First-principles data

crystal  symmetry  case  method  MLIP-based SCPH lowest static phonon frequency of the superlattice at room temperature [1/cm]  static-limit frequency of the lowest-lying mode that doubles the unit cell, from SCPH at room temperature with a machine-learned force field [1/cm]  degree of anharmonicity at room temperature with zero-point vibrations included (SCPH, ML potential)  vibrational contribution to the free energy at room temperature by SCPH with a machine-learned force field (MLFF) [meV per atom]  SCPH stabilisation temperature with a machine-learned force field [K]  anharmonicity measure σ^A at room temperature without zero-point motion (SCPH, machine-learned potential)
NaCuGe  I4/mmm  temperature: 300  PET-OMAD, anharmonic (SCPH), on a structure that the potential relaxed and DFT didn't  20  29  0.29  -35.2  0.0  0.28